Computed values

r²SCAN predicts that KGdPo₂ in P6₃/mmc has a volume of the conventional unit cell of 312.2 Å³ and a number of atoms in the cell of 8.

PBE gives Ba₂MgNi₄Ge₄ in Cmcm a unit cell volume of 846.6 Å³ and a number of atoms in the cell of 44.

PBEsol predicts that LiNaPb2Cl6 in R3 has a unit-cell volume (hexagonal axes, 30 atoms) of 784.7 Å³.

HSE06 predicts that rhombohedral yttrium oxyfluoride has a unit cell volume (hexagonal axes) of 235.6 Å³ and a number of atoms in the cell of 18.

r²SCAN+U predicts that La₁₅AgCu₁₆O₄₈ in I4/mmm has a volume of the unit cell (160 atoms) of 1835 Å³ and a volume per atom of 11.47 Å³.

r²SCAN predicts that Cr₆WSi in Pm3̄ has a unit cell volume of 96.90 Å³ and a number of formula units Z of 1.

EAM (force field) gives Ag₃Pd₅ in Cm a unit cell volume (Z = 2) of 247.8 Å³.

optB86b-vdW predicts that orthorhombic copper cadmium germanium sulfide has a unit cell volume of 318.9 Å³ and a number of atoms in the cell of 16.

r²SCAN predicts that Ni₂Al₂O₅ in C2/m has a unit cell volume (36 atoms) of 335.2 Å³ and a volume per atom of 9.310 Å³.

LDA gives ordered Hg₀.₂₅Cd₀.₇₅S in P4̄m2 a volume of the conventional unit cell (8 atoms) of 195.9 Å³ and a volume per atom of 24.49 Å³.

LDA predicts that MnNiCo6 in P4/mmm (remark: doubtful) has a conventional cell volume (Z = 1) of 78.96 Å³ and a volume per atom of 9.870 Å³.

rVV10 predicts that 3R-tantalum diselenide has a unit cell volume (hexagonal axes) of 205.8 Å³ and a number of formula units Z of 3.

PET-MAD-S 1.6 (machine-learned potential) predicts that Ag₃AuIn₄N₄I₄ in C2 has a unit cell volume (Z = 2) of 775.9 Å³.

r²SCAN predicts that Ta2CH2 in P-3m1 has a volume of the unit cell of 45.65 Å³ and a number of formula units Z of 1.

optB88-vdW predicts that silver gallium telluride in I4̄2d has a unit cell volume of 503.0 Å³ and a number of atoms in the cell of 16.

SevenNet-0 (machine-learned potential) predicts that Ir₂CoAl₃ in C2/m has a unit cell volume of 315.5 Å³, a number of formula units Z of 4 and a volume per atom of 13.15 Å³.

MS2 gives defect chalcopyrite ZnGa2Se4 in I-4 a unit-cell volume (14 atoms) of 336.7 Å³.

r²SCAN+rVV10 gives Sn2Bi in Fmmm a cell volume (Z = 8) of 706.8 Å³.

LDA gives Ta4WMo in P4/mmm a cell volume of 98.52 Å³ and a number of formula units Z of 1.

r²SCAN+rVV10 predicts that alpha-formamidinium tin iodide in Amm2 has a volume of the conventional unit cell (Z = 2) of 493.9 Å³.

PBE+U predicts that K₂Tb₂Mn₂O₇ in P3̄m1 has a volume of the conventional unit cell of 275.7 Å³ and a number of atoms in the cell of 13.

r²SCAN+U predicts that Ba₂CoRuO₆ in P3̄m1 has a unit cell volume of 139.8 Å³ and a number of formula units Z of 1.

PBEsol predicts that WPt in P2/m has a cell volume of 243.4 Å³ and a number of formula units Z of 8.

PET-OMat-S (machine-learned potential) gives MoSiC2 in P63mc a cell volume (8 atoms) of 93.23 Å³ and a volume per atom of 11.65 Å³.